DFT results

1. hexagonal NaCaAt3 (P6_3/mmc): HSEsol computed bandgap energy 2.41 eV
2. YAgS2 (Imma): DFT-HSE06 computed bandgap energy 1.79 eV
3. MoSbO5 (P21/c): DFT-HSE06 computed bandgap energy 2.35 eV
4. orthorhombic MgZn2Se3 (magnesium zinc selenide) (Cmc2_1): DFT-HSE06 computed bandgap energy 2.93 eV
5. trigonal VHf3S4Te4 (P3m1), sheared by +3.6% between the [11-20] and [0001] axes: rVV10 computed bandgap energy 0.00 eV
6. monoclinic Ni2HfTe3 (nickel hafnium telluride) (P2_1/m): DFT-HSE06 computed bandgap energy 0.00 eV
7. rhombohedral HfS2 (hafnium sulfide) (R-3m), at the lattice parameters of MoS2: DFT-HSE06 computed bandgap energy 0.00 eV; vs measured: unstrained HfS2 (P-3m1): band gap 1.96 eV
8. BaP3 (C2/m): DFT-HSE06 computed bandgap energy 0.95 eV